{"formula": "GaYTl2Br6", "sg": "R3", "xc": "r²SCAN+rVV10 shifted to the HSE06 gap", "refractive index at long wavelengths": 2.05, "electronic permittivity": 4.22, "refractive index at 589 nm": 2.14, "birefringence at long wavelengths": 0.070, "birefringence at 589 nm": 0.080, "Abbe number": 17}
{"formula": "MnSnO5P", "sg": "P-1", "xc": "r²SCAN+U shifted to the HSE06 gap", "refractive index at long wavelengths": 2.01, "electronic permittivity": 4.02, "refractive index at 589 nm": 2.11, "birefringence at long wavelengths": 0.261, "birefringence at 589 nm": 0.397, "onset of direct absorption at 1 per μm [eV]": 2.68}
{"formula": "Ga2CuAc3O9", "sg": "P-3m1", "xc": "r²SCAN shifted to the HSE06 gap", "refractive index at long wavelengths": 2.34, "electronic permittivity": 5.46, "refractive index at 589 nm": 2.64, "birefringence at long wavelengths": 0.121, "birefringence at 589 nm": 0.324, "onset of direct absorption at 1 per μm [eV]": 2.36}
{"formula": "KBeInF6", "sg": "P21/m", "xc": "r²SCAN shifted to the HSE06 gap", "refractive index at long wavelengths": 1.46, "electronic permittivity": 2.14, "refractive index at 589 nm": 1.47, "birefringence at long wavelengths": 0.013, "birefringence at 589 nm": 0.013, "Abbe number": 97}
{"formula": "Na5Nb2F13", "sg": "C2/m", "xc": "r²SCAN shifted to the HSE06 gap", "refractive index at long wavelengths": 1.48, "electronic permittivity": 2.18, "refractive index at 589 nm": 1.51, "birefringence at long wavelengths": 0.009, "birefringence at 589 nm": 0.029, "onset of direct absorption at 1 per μm [eV]": 2.21}
{"formula": "TlRb5F6", "sg": "C2/m", "xc": "r²SCAN shifted to the HSE06 gap", "refractive index at long wavelengths": 1.54, "electronic permittivity": 2.37, "refractive index at 589 nm": 1.56, "birefringence at long wavelengths": 0.000, "birefringence at 589 nm": 0.000, "Abbe number": 46}
{"formula": "Sc2CF2", "sg": "R-3m", "xc": "r²SCAN+rVV10 shifted to the HSE06 gap", "refractive index at long wavelengths": 2.50, "electronic permittivity": 6.23, "refractive index at 589 nm": 3.03, "birefringence at long wavelengths": 0.367, "birefringence at 589 nm": 0.902, "onset of direct absorption at 1 per μm [eV]": 2.33}
{"formula": "C12H8CaN2O6", "sg": "P21/c", "xc": "r²SCAN+rVV10 shifted to the HSE06 gap", "refractive index at long wavelengths": 1.86, "electronic permittivity": 3.44, "refractive index at 589 nm": 1.93, "birefringence at long wavelengths": 0.545, "birefringence at 589 nm": 0.646, "Abbe number": 15}
{"formula": "SnBi4S7", "sg": "P21/m", "xc": "r²SCAN shifted to the HSE06 gap + spin-orbit coupling", "refractive index at long wavelengths": 3.64, "electronic permittivity": 13.3, "refractive index at 589 nm": 4.63, "birefringence at long wavelengths": 0.474, "birefringence at 589 nm": 1.031, "onset of direct absorption at 1 per μm [eV]": 1.09}
{"formula": "AcCa2KTe4", "sg": "P2/m", "xc": "r²SCAN+rVV10 shifted to the HSE06 gap", "refractive index at long wavelengths": 2.44, "electronic permittivity": 5.97, "refractive index at 589 nm": 2.67, "birefringence at long wavelengths": 0.070, "birefringence at 589 nm": 0.100, "onset of direct absorption at 1 per μm [eV]": 2.73}
{"formula": "YPaGe2O8", "sg": "I-4m2", "xc": "r²SCAN shifted to the HSE06 gap", "refractive index at long wavelengths": 1.92, "electronic permittivity": 3.69, "refractive index at 589 nm": 1.96, "birefringence at long wavelengths": 0.081, "birefringence at 589 nm": 0.087, "Abbe number": 34}
{"formula": "PS2", "sg": "P21", "xc": "r²SCAN+rVV10 shifted to the HSE06 gap", "refractive index at long wavelengths": 2.57, "electronic permittivity": 6.62, "refractive index at 589 nm": 2.78, "birefringence at long wavelengths": 0.105, "birefringence at 589 nm": 0.120, "onset of direct absorption at 1 per μm [eV]": 2.46}
{"formula": "GaSbO4", "sg": "P21/c", "xc": "r²SCAN shifted to the HSE06 gap", "refractive index at long wavelengths": 1.94, "electronic permittivity": 3.75, "refractive index at 589 nm": 1.97, "birefringence at long wavelengths": 0.089, "birefringence at 589 nm": 0.086, "Abbe number": 35}
{"formula": "TaAsO4", "sg": "Pc", "xc": "r²SCAN shifted to the HSE06 gap", "refractive index at long wavelengths": 2.15, "electronic permittivity": 4.61, "refractive index at 589 nm": 2.21, "birefringence at long wavelengths": 0.125, "birefringence at 589 nm": 0.146, "Abbe number": 24}
{"formula": "BaPdTeO6", "sg": "P312", "xc": "r²SCAN shifted to the HSE06 gap", "refractive index at long wavelengths": 2.09, "electronic permittivity": 4.35, "refractive index at 589 nm": 2.18, "birefringence at long wavelengths": 0.176, "birefringence at 589 nm": 0.220, "Abbe number": 15}
{"formula": "TmP5O14", "sg": "C2/c", "xc": "r²SCAN shifted to the HSE06 gap", "refractive index at long wavelengths": 1.60, "electronic permittivity": 2.56, "refractive index at 589 nm": 1.61, "birefringence at long wavelengths": 0.028, "birefringence at 589 nm": 0.029, "Abbe number": 82}
{"formula": "RhZnCuF6", "sg": "P42nm", "xc": "r²SCAN shifted to the HSE06 gap", "refractive index at long wavelengths": 2.54, "electronic permittivity": 6.46, "refractive index at 589 nm": 0.45, "birefringence at long wavelengths": 0.211, "birefringence at 589 nm": 0.569, "onset of direct absorption at 1 per μm [eV]": 1.36}
{"formula": "RhCuGeS4", "sg": "Imma", "xc": "r²SCAN shifted to the HSE06 gap", "refractive index at long wavelengths": 3.38, "electronic permittivity": 11.4, "refractive index at 589 nm": 4.09, "birefringence at long wavelengths": 0.029, "birefringence at 589 nm": 0.282, "onset of direct absorption at 1 per μm [eV]": 1.36}
{"formula": "VK4P2S9", "sg": "Pna21", "xc": "r²SCAN+rVV10 shifted to the HSE06 gap", "refractive index at long wavelengths": 2.10, "electronic permittivity": 4.40, "refractive index at 589 nm": 2.22, "birefringence at long wavelengths": 0.129, "birefringence at 589 nm": 0.162, "onset of direct absorption at 1 per μm [eV]": 2.61}
{"formula": "PtCu2Y2Sr2BaO10", "sg": "Cm", "xc": "r²SCAN shifted to the HSE06 gap", "refractive index at long wavelengths": 2.02, "electronic permittivity": 4.07, "refractive index at 589 nm": 2.06, "birefringence at long wavelengths": 0.104, "birefringence at 589 nm": 0.123, "Abbe number": 31}
{"formula": "CaV2O4", "sg": "P21/m", "xc": "r²SCAN+U shifted to the HSE06 gap", "refractive index at long wavelengths": 2.09, "electronic permittivity": 4.35, "refractive index at 589 nm": 2.20, "birefringence at long wavelengths": 0.279, "birefringence at 589 nm": 0.451, "onset of direct absorption at 1 per μm [eV]": 2.82}
{"formula": "W3MoS8", "sg": "P-6m2", "xc": "r²SCAN+rVV10 shifted to the HSE06 gap", "refractive index at long wavelengths": 3.35, "electronic permittivity": 11.2, "refractive index at 589 nm": 4.03, "birefringence at long wavelengths": 0.733, "birefringence at 589 nm": 1.419, "onset of direct absorption at 1 per μm [eV]": 2.14}
{"formula": "AgAlP2O7", "sg": "P21/c", "xc": "r²SCAN shifted to the HSE06 gap", "refractive index at long wavelengths": 1.68, "electronic permittivity": 2.83, "refractive index at 589 nm": 1.70, "birefringence at long wavelengths": 0.012, "birefringence at 589 nm": 0.013, "Abbe number": 77}
{"formula": "K3H2At3", "sg": "P-1", "xc": "r²SCAN shifted to the HSE06 gap + spin-orbit coupling", "refractive index at long wavelengths": 1.79, "electronic permittivity": 3.20, "refractive index at 589 nm": 1.86, "birefringence at long wavelengths": 0.036, "birefringence at 589 nm": 0.040, "Abbe number": 15}
{"formula": "C18H14O3", "sg": "P-1", "xc": "r²SCAN+rVV10 shifted to the HSE06 gap", "refractive index at long wavelengths": 1.96, "electronic permittivity": 3.84, "refractive index at 589 nm": 2.28, "birefringence at long wavelengths": 0.638, "birefringence at 589 nm": 1.331, "onset of direct absorption at 1 per μm [eV]": 1.91}
{"formula": "GdK3Br6", "sg": "C2", "xc": "r²SCAN+rVV10 shifted to the HSE06 gap", "refractive index at long wavelengths": 1.60, "electronic permittivity": 2.57, "refractive index at 589 nm": 1.62, "birefringence at long wavelengths": 0.009, "birefringence at 589 nm": 0.010, "Abbe number": 43}
{"formula": "C8H12ClN3O3S", "sg": "P21", "xc": "r²SCAN+rVV10 shifted to the HSE06 gap", "refractive index at long wavelengths": 1.75, "electronic permittivity": 3.07, "refractive index at 589 nm": 1.79, "birefringence at long wavelengths": 0.220, "birefringence at 589 nm": 0.255, "Abbe number": 27}
{"formula": "La2I3Cl3", "sg": "P-6", "xc": "r²SCAN+rVV10 shifted to the HSE06 gap", "refractive index at long wavelengths": 2.13, "electronic permittivity": 4.55, "refractive index at 589 nm": 2.21, "birefringence at long wavelengths": 0.016, "birefringence at 589 nm": 0.016, "Abbe number": 20}
{"formula": "Ag2PtF6", "sg": "P42/mnm", "xc": "r²SCAN shifted to the HSE06 gap", "refractive index at long wavelengths": 1.85, "electronic permittivity": 3.43, "refractive index at 589 nm": 1.95, "birefringence at long wavelengths": 0.023, "birefringence at 589 nm": 0.044, "Abbe number": 10}
{"formula": "MnBaPF", "sg": "P4/nmm", "xc": "r²SCAN shifted to the HSE06 gap", "refractive index at long wavelengths": 2.56, "electronic permittivity": 6.54, "refractive index at 589 nm": 2.98, "birefringence at long wavelengths": 0.341, "birefringence at 589 nm": 0.657, "onset of direct absorption at 1 per μm [eV]": 1.92}
{"formula": "In3SiF7", "sg": "Cm", "xc": "r²SCAN+rVV10 shifted to the HSE06 gap", "refractive index at long wavelengths": 1.98, "electronic permittivity": 3.93, "refractive index at 589 nm": 2.12, "birefringence at long wavelengths": 0.128, "birefringence at 589 nm": 0.191, "Abbe number": 8.4}
{"formula": "Ag5BF8", "sg": "I-4", "xc": "r²SCAN shifted to the HSE06 gap", "refractive index at long wavelengths": 1.69, "electronic permittivity": 2.85, "refractive index at 589 nm": 1.73, "birefringence at long wavelengths": 0.023, "birefringence at 589 nm": 0.017, "onset of direct absorption at 1 per μm [eV]": 2.77}